DFT results

Q: What does r²SCAN give for Mg2Pd3Si2 (R3m)?
A: The palladium 4d density of states at the Fermi energy per eV per palladium atom is 0.29 and the silicon 3p density of states at the Fermi energy per eV per silicon atom is 0.63.

Task: estimate the r²SCAN result for AgIn₁₂Ga₆ (R-3).
Answer: silver 4d density of states at the Fermi energy per eV per silver atom 0.039, indium 5s density of states at the Fermi energy per eV per indium atom 0.10, indium 5p density of states at the Fermi energy per eV per indium atom 0.29, gallium 4s density of states at the Fermi energy per eV per gallium atom 0.092 and gallium 4p density of states at the Fermi energy per eV per gallium atom 0.31

Q: What does r²SCAN give for Ca₄Zn₃Sn (R-3m)?
A: The calcium 3d density of states at the Fermi energy per eV per calcium atom is 0.59, the zinc 3d density of states at the Fermi energy per eV per zinc atom is 0.006, the tin 5s density of states at the Fermi energy per eV per tin atom is 0.022 and the tin 5p density of states at the Fermi energy per eV per tin atom is 0.49.

Q: What does r²SCAN give for PdAuF₄ (C2/c)?
A: The palladium 4d density of states at the Fermi energy per eV per palladium atom is 0.83, the gold 5d density of states at the Fermi energy per eV per gold atom is 0.21 and the fluorine 2p density of states at the Fermi energy per eV per fluorine atom is 0.16.

Task: estimate the r²SCAN result for MnCrVS4 (Cm).
Answer: manganese 3d density of states at the Fermi energy per eV per manganese atom 0.097, chromium 3d density of states at the Fermi energy per eV per chromium atom 0.037, vanadium 3d density of states at the Fermi energy per eV per vanadium atom 0.22 and sulfur 3p density of states at the Fermi energy per eV per sulfur atom 0.046

Task: estimate the r²SCAN result for Sc₅Si₆ (Cmmm).
Answer: scandium 3d density of states at the Fermi energy per eV per scandium atom 0.57 and silicon 3p density of states at the Fermi energy per eV per silicon atom 0.14

Q: What does r²SCAN give for La₂ZnSi₃ (P-6m2)?
A: The lanthanum 5d density of states at the Fermi energy per eV per lanthanum atom is 0.29, the lanthanum 4f density of states at the Fermi energy per eV per lanthanum atom is 0.052, the zinc 3d density of states at the Fermi energy per eV per zinc atom is 0.004 and the silicon 3p density of states at the Fermi energy per eV per silicon atom is 0.11.

Q: What does r²SCAN give for NaCl-type gadolinium monosulfide?
A: The gadolinium 5d density of states at the Fermi energy per eV per gadolinium atom is 0.63, the gadolinium 4f density of states at the Fermi energy per eV per gadolinium atom is 0.15 and the sulfur 3p density of states at the Fermi energy per eV per sulfur atom is 0.061.

Task: estimate the r²SCAN result for ScMn₂B₄ (Immm).
Answer: scandium 3d density of states at the Fermi energy per eV per scandium atom 0.29, manganese 3d density of states at the Fermi energy per eV per manganese atom 0.60 and boron 2p density of states at the Fermi energy per eV per boron atom 0.098

Task: estimate the r²SCAN result for Ba4Mg3Ga2 (C2/m).
Answer: barium 5d density of states at the Fermi energy per eV per barium atom 0.84, gallium 4s density of states at the Fermi energy per eV per gallium atom 0.025 and gallium 4p density of states at the Fermi energy per eV per gallium atom 0.64

Q: What does r²SCAN give for AgAu₁₂Zn₃ (P4/mmm)?
A: The silver 4d density of states at the Fermi energy per eV per silver atom is 0.031, the gold 5d density of states at the Fermi energy per eV per gold atom is 0.10 and the zinc 3d density of states at the Fermi energy per eV per zinc atom is 0.003.

Task: estimate the r2SCAN+rVV10 result for Y₆Ge₂SbTe₃ (C2/m).
Answer: yttrium 4d density of states at the Fermi energy per eV per yttrium atom 0.32, germanium 4s density of states at the Fermi energy per eV per germanium atom 0.001, germanium 4p density of states at the Fermi energy per eV per germanium atom 0.064, antimony 5s density of states at the Fermi energy per eV per antimony atom 0.001, antimony 5p density of states at the Fermi energy per eV per antimony atom 0.059 and tellurium 5s density of states at the Fermi energy per eV per tellurium atom 0.001

Task: estimate the r²SCAN result for Y4PS3 (Pm-3m).
Answer: yttrium 4d density of states at the Fermi energy per eV per yttrium atom 0.63, phosphorus 3p density of states at the Fermi energy per eV per phosphorus atom 0.10 and sulfur 3p density of states at the Fermi energy per eV per sulfur atom 0.068

Q: What does r2SCAN+U give for BaCeTi₂O₅ (P4/mmm)?
A: The barium 5d density of states at the Fermi energy per eV per barium atom is 0.026, the cerium 5d density of states at the Fermi energy per eV per cerium atom is 0.18, the cerium 4f density of states at the Fermi energy per eV per cerium atom is 0.17, the titanium 3d density of states at the Fermi energy per eV per titanium atom is 0.83 and the oxygen 2p density of states at the Fermi energy per eV per oxygen atom is 0.055.

Q: What does r²SCAN give for CrMn₂AlC (P4/mmm)?
A: The chromium 3d density of states at the Fermi energy per eV per chromium atom is 0.86, the manganese 3d density of states at the Fermi energy per eV per manganese atom is 0.41, the aluminum 3p density of states at the Fermi energy per eV per aluminum atom is 0.14 and the carbon 2p density of states at the Fermi energy per eV per carbon atom is 0.081.

Q: What does r²SCAN give for MgPd₁₂In₃ (P4/mmm)?
A: The palladium 4d density of states at the Fermi energy per eV per palladium atom is 0.81, the indium 5s density of states at the Fermi energy per eV per indium atom is 0.20 and the indium 5p density of states at the Fermi energy per eV per indium atom is 0.16.

Q: What does r²SCAN give for Pr₂WC₂ (P4₂/mnm)?
A: The praseodymium 5d density of states at the Fermi energy per eV per praseodymium atom is 0.59, the tungsten 5d density of states at the Fermi energy per eV per tungsten atom is 0.79 and the carbon 2p density of states at the Fermi energy per eV per carbon atom is 0.17.

Task: estimate the r²SCAN result for SrLa₅Al₃ (P6₃/mcm).
Answer: strontium 4d density of states at the Fermi energy per eV per strontium atom 0.21, lanthanum 5d density of states at the Fermi energy per eV per lanthanum atom 1.21, lanthanum 4f density of states at the Fermi energy per eV per lanthanum atom 0.12 and aluminum 3p density of states at the Fermi energy per eV per aluminum atom 0.36

Task: estimate the r²SCAN result for Au2AgIn (Pmmn).
Answer: gold 5d density of states at the Fermi energy per eV per gold atom 0.080, silver 4d density of states at the Fermi energy per eV per silver atom 0.053, indium 5s density of states at the Fermi energy per eV per indium atom 0.15 and indium 5p density of states at the Fermi energy per eV per indium atom 0.41

Task: estimate the r²SCAN result for YPd₆As₄ (P-6m2).
Answer: yttrium 4d density of states at the Fermi energy per eV per yttrium atom 0.39, palladium 4d density of states at the Fermi energy per eV per palladium atom 0.29, arsenic 4s density of states at the Fermi energy per eV per arsenic atom 0.089 and arsenic 4p density of states at the Fermi energy per eV per arsenic atom 0.39

Task: estimate the r²SCAN result for Y₂RhAs₂ (P6₃/mmc).
Answer: yttrium 4d density of states at the Fermi energy per eV per yttrium atom 0.34, rhodium 4d density of states at the Fermi energy per eV per rhodium atom 1.25, arsenic 4s density of states at the Fermi energy per eV per arsenic atom 0.008 and arsenic 4p density of states at the Fermi energy per eV per arsenic atom 0.38

Q: What does r2SCAN+rVV10 give for BaSrBi (F-43m)?
A: The barium 5d density of states at the Fermi energy per eV per barium atom is 0.71, the strontium 4d density of states at the Fermi energy per eV per strontium atom is 0.61, the bismuth 6s density of states at the Fermi energy per eV per bismuth atom is 0.034 and the bismuth 6p density of states at the Fermi energy per eV per bismuth atom is 0.075.

Task: estimate the r²SCAN result for SrY₃S₄ (Cmmm).
Answer: strontium 4d density of states at the Fermi energy per eV per strontium atom 0.30, yttrium 4d density of states at the Fermi energy per eV per yttrium atom 0.78 and sulfur 3p density of states at the Fermi energy per eV per sulfur atom 0.065

Task: estimate the r²SCAN result for Hf₆ZnC₄ (Cmcm).
Answer: hafnium 5d density of states at the Fermi energy per eV per hafnium atom 0.41, zinc 3d density of states at the Fermi energy per eV per zinc atom 0.026 and carbon 2p density of states at the Fermi energy per eV per carbon atom 0.085

Q: What does r²SCAN give for Pd₃PtAu (P2₁/c)?
A: The palladium 4d density of states at the Fermi energy per eV per palladium atom is 1.18, the platinum 5d density of states at the Fermi energy per eV per platinum atom is 1.55 and the gold 5d density of states at the Fermi energy per eV per gold atom is 0.32.

Task: estimate the r²SCAN result for Hf₂BiP (P6₃/mmc).
Answer: hafnium 5d density of states at the Fermi energy per eV per hafnium atom 0.40, bismuth 6s density of states at the Fermi energy per eV per bismuth atom 0.007, bismuth 6p density of states at the Fermi energy per eV per bismuth atom 0.048 and phosphorus 3p density of states at the Fermi energy per eV per phosphorus atom 0.019

Q: What does r²SCAN give for LaPd₂Bi (P6₃/mmc)?
A: The lanthanum 5d density of states at the Fermi energy per eV per lanthanum atom is 0.52, the lanthanum 4f density of states at the Fermi energy per eV per lanthanum atom is 0.057, the palladium 4d density of states at the Fermi energy per eV per palladium atom is 0.21, the bismuth 6s density of states at the Fermi energy per eV per bismuth atom is 0.027 and the bismuth 6p density of states at the Fermi energy per eV per bismuth atom is 0.44.

Q: What does r2SCAN+rVV10 give for Sr₂FeIr (R3m)?
A: The strontium 4d density of states at the Fermi energy per eV per strontium atom is 0.43, the iron 3d density of states at the Fermi energy per eV per iron atom is 0.49 and the iridium 5d density of states at the Fermi energy per eV per iridium atom is 0.25.

Q: What does r²SCAN give for Ca₄PdIn₃ (P4/mmm)?
A: The calcium 3d density of states at the Fermi energy per eV per calcium atom is 0.35, the palladium 4d density of states at the Fermi energy per eV per palladium atom is 0.13, the indium 5s density of states at the Fermi energy per eV per indium atom is 0.059 and the indium 5p density of states at the Fermi energy per eV per indium atom is 0.55.

Task: estimate the r²SCAN result for C14 Laves phase TmRe₂.
Answer: thulium 5d density of states at the Fermi energy per eV per thulium atom 0.37 and rhenium 5d density of states at the Fermi energy per eV per rhenium atom 0.74

Q: What does r2SCAN+U give for NpAm₆O₁₂ (R-3)?
A: The neptunium 6d density of states at the Fermi energy per eV per neptunium atom is 0.015, the neptunium 5f density of states at the Fermi energy per eV per neptunium atom is 0.24, the americium 6d density of states at the Fermi energy per eV per americium atom is 0.027, the americium 5f density of states at the Fermi energy per eV per americium atom is 1.14 and the oxygen 2p density of states at the Fermi energy per eV per oxygen atom is 0.12.

Q: What does r²SCAN give for EuCoOS (P6₃mc)?
A: The europium 5d density of states at the Fermi energy per eV per europium atom is 0.036, the europium 4f density of states at the Fermi energy per eV per europium atom is 1.23, the cobalt 3d density of states at the Fermi energy per eV per cobalt atom is 0.13, the oxygen 2p density of states at the Fermi energy per eV per oxygen atom is 0.029 and the sulfur 3p density of states at the Fermi energy per eV per sulfur atom is 0.017.